First-principles data

crystal  symmetry  functional  result
NaAgCd$_2$In$_2$S$_6$  Pm, monoclinic  PBEsol  unit cell volume (12 atoms) 300.4 Å³
CoAl$_5$  I4/mcm, tetragonal  SevenNet-l3i5 (machine-learned potential)  conventional cell volume 373.5 Å³; number of atoms in the cell 24
Na2CdCl2Br2  I4/mmm  PBEsol  unit cell volume (Z = 2) 396.7 Å³
Bi4As3  R-3m  r²SCAN+rVV10  unit cell volume (hexagonal axes, 21 atoms) 580.9 Å³; volume per atom 27.66 Å³
B11 ZrAg  P4/nmm  r2SCAN  unit cell volume 80.04 Å³; number of atoms in the cell 4
PdAu$_2$InSb  P3m1, trigonal  PBEsol  cell volume V 102.6 Å³; number of atoms in the cell 5; volume per atom 20.52 Å³
Ni$_7$Cu$_2$  C2/m, monoclinic  EAM (force field)  cell volume (Z = 2) 199.7 Å³
IrAsSe  P213  r²SCANh  conventional cell volume 210.8 Å³; number of atoms in the cell 12
ordered Sn$_{0.5}$Ge$_{0.5}$  P$\bar{3}$m1, trigonal  LDA  volume of the conventional unit cell 111.0 Å³; number of atoms in the cell 4; volume per atom 27.76 Å³
TlMnSbI6  P312  SevenNet-0 (machine-learned potential)  volume of the unit cell (Z = 1) 397.0 Å³
ordered Si$_{0.5}$Ge$_{0.5}$  P$\bar{3}$m1, trigonal  HSE06  volume of the unit cell (4 atoms) 85.31 Å³
wurtzstannite Cu$_2$ZnSnS$_4$  -  PBE  unit cell volume 327.3 Å³; number of atoms in the cell 16